Calculated properties

manganese gallate (MnGa₂O₄) [#227], temperature: 300, grain: 50, mass of: Ga, mass: 114.8 by Boltzmann equation in PET-OMat, on a structure that the potential relaxed and DFT didn't, with Ga's mass set to 114.8 → average κL at 300 K (MLIP, BTE, one element's mass modified) 11.32 W/(m·K), κL along the highest-κL direction with one element's mass modified (BTE, MLIP, 300 K) 11.32 W/(m·K), smallest principal value of the MLIP-based BTE lattice thermal conductivity tensor at 300 K with the mass of one element artificially altered 11.32 W/(m·K), lattice thermal conductivity anisotropy ratio κ_max/κ_min at 300 K (BTE, machine-learned potential, one element's mass changed) 1.00, MLIP-BTE mean phonon thermal conductivity κph at 300 K with no isotopic disorder and the atomic mass of one element replaced 11.41 W/(m·K), phonon ⟨Γ/ω⟩ at 300 K (MLIP, BTE, modified mass for one element) 2.36 %
Sc₆O₅ [#12] by r2SCAN with the coupling to phonons → electronic heat capacity coefficient γel (r2SCAN functional) 20.55 mJ/(mol K²)
Ce6TiSi2S14 [P3] by r²SCAN → atomic volume 22.9 Å3/atom
Au₂GeSSe₂ [#44] by GGA-PBEsol → lowest optical phonon frequency at Γ (imaginary shown as negative) 18.22 1/cm
ScMgZnGa [#216] by r²SCAN → per-atom electron population of the occupied Ga(4p) states 3.2, centroid of the occupied Ga 4p PDOS (EF = 0) -2.97 eV
CsK₂TcO₄ [#121] by r2SCAN shifted to the HSE06 gap → calculated absorption onset energy minus bandgap 0.30 eV, direct absorption onset at α = 10 μm⁻¹ 3.06 eV, direct optical absorption coefficient α at λ = 589 nm 0.00 per μm, ideal PCE at 0.5 μm absorber thickness (direct transitions only) 6.0 %
Pm-3m Sr3SnO(110) on P63/m Ti3Se4(10-10) by r2SCAN+rVV10 → separation work 1.11 J/m², minimum atom–atom distance between film and substrate 2.99 Å, contact potential difference -2.69 eV
sodium orthoplumbate (Na₄PbO₄) [#2] by r²SCAN → distance to the convex hull 22 meV/atom, cohesive energy (E_coh) 3.49 eV/atom, ρ 4.34 g cm⁻³, energy of formation including the spin-orbit interaction -1.412 eV/atom